Calculated properties

[r2SCAN meta-GGA] MgZn2-type Tc2Sc: shear modulus = 33.5 GPa, Young's modulus = 95.3 GPa, Poisson ratio = 0.42, density = 7.95 g/cm³, hydrostatic bulk modulus = 201 GPa, universal anisotropy index = 0.79
[r2SCAN meta-GGA] CuPt2Pd2 (Immm, no. 71): shear modulus = 58.2 GPa, Young's modulus = 160 GPa, Poisson ratio = 0.37, density = 15.3 g/cm³, hydrostatic bulk modulus = 212 GPa, universal anisotropy index = 0.90
[r2SCAN meta-GGA] TiMnFe (Imma): shear modulus = 85.1 GPa, Young's modulus = 208 GPa, Poisson ratio = 0.22, density = 6.53 g/cm³, hydrostatic bulk modulus = 123 GPa, universal anisotropy index = 0.18
[r2SCAN meta-GGA] Cr4SnS8 (F-43m): shear modulus = 33 GPa, Young's modulus = 84 GPa
[r2SCAN meta-GGA] Ag3ZnIn (P-1): shear modulus = 27 GPa, Young's modulus = 73 GPa
[r2SCAN meta-GGA] Ga4Pt2SrBa (Amm2, no. 38): shear modulus = 26.2 GPa, Young's modulus = 69.1 GPa, Poisson ratio = 0.32, density = 8.13 g/cm³, hydrostatic bulk modulus = 61.2 GPa, universal anisotropy index = 1.1
[r2SCAN+rVV10] PaCl5 (C2/c, no. 15): shear modulus = 8.1 GPa, Young's modulus = 20.0 GPa, Poisson ratio = 0.24, density = 3.78 g/cm³, hydrostatic bulk modulus = 10.5 GPa, universal anisotropy index = 3.0; vs experiment: density = 3.74 g/cm³ (monoclinic)
[r2SCAN meta-GGA] YCaS2 (P4/mmm, no. 123): shear modulus = 53.7 GPa, Young's modulus = 132 GPa, Poisson ratio = 0.23, density = 3.68 g/cm³, hydrostatic bulk modulus = 80.9 GPa, universal anisotropy index = 0.79